RbBCl3 [Pnnm] / r2SCAN+rVV10 / nearest neighbours (B–B) 1.70 Å / nearest neighbours (B–Cl) 1.90 Å / nearest neighbours (Rb–Cl) 3.38 Å
Fr2CuMnCl6 [I4/mmm] / r2SCAN+U+rVV10 / nearest neighbours (Cu–Cl) 2.32 Å / nearest neighbours (Mn–Cl) 2.37 Å / nearest neighbours (Fr–Cl) 3.52 Å
Y2Pt6Sn [C2/m] / r2SCAN meta-GGA / nearest neighbours (Pt–Sn) 2.58 Å / nearest neighbours (Y–Pt) 2.99 Å
Sc3SbO7 [Cmcm] / r2SCAN meta-GGA / nearest neighbours (Sb–O) 1.95 Å / nearest neighbours (Sc–O) 2.05 Å